First-principles data

Ni0.5Co0.5Ta2O6 (P42/mnm, no. 136), random mixed crystal
functional: r2SCAN+U
mean sizes of spin moments in atomic spheres (Co): 2.62 μB
mean sizes of spin moments in atomic spheres (Ni): 1.71 μB